Simulation summary

Formula; Space group; Functional; Result
LaScAu₂Ga₂; #164; r2SCAN meta-GGA; "unscreened plasma energy of free electrons 3.76 eV; least unscreened plasma energy over polarisations 3.18 eV; lowest plasmon 12.79 eV; sunlight absorbed by an opaque piece 47 %; daylight through a 10 nm film 28 %; width of hyperbolic range 0.00 eV"
Mo₂CrB₂; #71; r2SCAN meta-GGA; "unscreened plasma energy of free electrons 4.70 eV; least unscreened plasma energy over polarisations 4.27 eV; lowest plasmon 9.65 eV; sunlight absorbed by an opaque piece 39 %; daylight through a 10 nm film 20 %; width of hyperbolic range 0.00 eV"
BaAu₅In; #166; r2SCAN meta-GGA; "unscreened plasma energy of free electrons 2.38 eV; least unscreened plasma energy over polarisations 2.22 eV; lowest plasmon 9.73 eV; plasmonic quality −ε1/ε2 at 633 nm 0.60; sunlight absorbed by an opaque piece 37 %; daylight through a 10 nm film 32 %"
Y₂In₃Ge₃; #47; r2SCAN meta-GGA; "unscreened plasma energy of free electrons 6.67 eV; least unscreened plasma energy over polarisations 6.28 eV; lowest plasmon 13.64 eV; plasmonic quality −ε1/ε2 at 633 nm 0.64; sunlight absorbed by an opaque piece 26 %; daylight through a 10 nm film 18 %"